- ZnCd2Mg3O6 (C2/m, monoclinic): PBE unit cell volume 265.4 Å³, number of atoms in the cell 24, volume per atom 11.06 Å³
- PdMgRbF5 (Imma, orthorhombic): r2SCAN+rVV10 unit cell volume 472.6 Å³, number of formula units Z 4
- La2H4BrCl (P2/m): PET-MAD-S 1.6+D3(BJ) (machine-learned potential) unit cell volume 287.2 Å³, number of atoms in the cell 16
- CuPt3 (Pmmm, orthorhombic): PBE unit cell volume (Z = 1) 59.39 Å³